DFT results

YH2/4H-SiC(000-1) contact by r2SCAN meta-GGA → interfacial energy 1.46 J m⁻²
Nb5VRu4 (P4/mmm, no. 123) by r2SCAN meta-GGA → Nb 4d partial density of states at the Fermi level per eV per Nb atom 1.00, V 3d partial density of states at the Fermi level per eV per V atom 0.92, Ru 4d partial density of states at the Fermi level per eV per Ru atom 0.77
La3SbAs2 (Immm, no. 71) by r2SCAN+rVV10 → imaginary part of the interband dielectric function at 3 eV 10, imaginary part of the interband dielectric function at 5 eV 8.5
PtCu8 (P-1, no. 2) by r2SCAN meta-GGA → K0 174 GPa
luzonite-type In3GaAs4 (P-43m, no. 215), In 3d5/2 level by HSE06 hybrid DFT → VBM-referenced binding energy (BE) 441.28 eV
CoPdGe4 (R-3m) by MGGAC → near-Fermi-level density of states (DOS, window half-width ≈ 0.2 eV) 0.299 states/eV per atom
Ta2AlCo5 (C222), +2.4% uniaxial strain along [100], other dimensions held by DFT (PBEsol) (remark: without LO-TO splitting) → highest Γ-point phonon frequency 375 1/cm
Ca2NiSbO6 (P2_1/m, no. 11) by r2SCAN+U → magnitude of the Ni spin magnetic moment with spin-orbit coupling 1.28 Bohr magnetons, net spin magnetic moment including spin–orbit interaction 1.00 μB per formula unit
Pb2Se5 (100) (P1, no. 1), outermost layer Se, subsurface Pb, from the bulk band edges by HSE06 hybrid DFT → E_vac − E_CBM 3.96 eV
MoPt6Au (P4/mmm, no. 123) by r2SCAN meta-GGA → density of states at the Fermi energy including spin-orbit interaction 0.82 per eV per atom
CuCrTeO6 (P4_2nm, no. 102) by r2SCAN+U → magnitude of the Cr quadrupole coupling constant 3.35 MHz, highest-frequency Cr NQR line 1.72 MHz, principal EFG component Vzz at the Te site -2.13 ×10²¹ V/m², EFG asymmetry parameter η at the Te site 0.76
YB6(111)/NdOBr(001) Schottky contact by r2SCAN+rVV10 with HSE06 band edges (remark: this method failed a lab check: a barrier's change between two metals on one substrate; 4f levels left out) → Schottky barrier height for electrons 1.77 eV, Schottky barrier height for holes 3.73 eV
AgGa2O2(AsO4) (C2/c, no. 15) by r2SCAN meta-GGA → electron mass 7° off the ab-plane normal 0.33 m_0, electron effective mass perpendicular to that direction 0.36 m_0
Ga3AlPAs3 (P3m1) by DFT (PBEsol) → softest optical mode frequency at q = 0 (negative if unstable) 48.94 1/cm
VO(SeO3) (P2_1/c, no. 14) by r2SCAN+U → constant-volume specific heat (Cv, 298 K) 0.563 kJ/(kg K)
La6Zn5Bi (Cmmm, no. 65) by r2SCAN meta-GGA → DOS(EF) 0.70 per eV per atom
MnNiGa2 (C2/m, no. 12) by r2SCAN meta-GGA → shear modulus μ 57 GPa, elastic modulus 149 GPa
SrVO2(SeO3)F (Pbca, no. 61), sulfur-on-fluorine substitution (S_{F}) by HSE06 hybrid DFT (remark: further charges may be stable) → ε(+3/+2) − Ev 1.32 eV, Ec − ε(+3/+2) 3.17 eV, ε(+2/+1) − Ev 2.45 eV, Ec − ε(+2/+1) 2.03 eV, ε(+1/−1) − Ev 2.51 eV, Ec − ε(+1/−1) 1.97 eV
EuGdH4 (P4/mmm, no. 123) by r2SCAN meta-GGA → λ at the reflectance dip 430 nm, dip reflectance 13 %
Mo2SBr2 (Cmcm, no. 63) by r2SCAN+rVV10 → electron effective mass m* 1.40 m_0
monoclinic HfO2 (P21/c), C on O's site next to Sn on Hf's site by HSE06 hybrid DFT (remark: some electrons of C_O–Sn_Hf(-4) may be the host's own) → ε(−2/−4) − Ev 5.57 eV, Ec − ε(−2/−4) 0.12 eV
TiMnP (P-62m, no. 189) by r2SCAN meta-GGA → imaginary part of the interband dielectric function at 0.5 eV 61, imaginary part of the interband dielectric function at 0.75 eV 47, imaginary part of the interband dielectric function at 1 eV 37, imaginary part of the interband dielectric function at 1.25 eV 31, imaginary part of the interband dielectric function at 1.5 eV 27, imaginary part of the interband dielectric function at 2 eV 23
ZnHfN2 (I4_1/amd, no. 141) by r2SCAN meta-GGA → principal EFG component Vzz at the Zn site 8.04 ×10²¹ V/m², EFG asymmetry parameter η at the Zn site 0.00, magnitude of the Zn quadrupole coupling constant 23.7 MHz, highest-frequency Zn NQR line 7.12 MHz, principal EFG component Vzz at the Hf site 2.69 ×10²¹ V/m², EFG asymmetry parameter η at the Hf site 0.00
SrNiF5 (P2_1/c, no. 14) by r2SCAN+U → magnetic transition temperature from mean-field theory (MFT) 171 K, θCW -177 K, energy width of the spin-wave spectrum 88 meV, spin-wave velocity along the fastest direction 55 km/s, spin-wave velocity along the slowest direction 0.64 km/s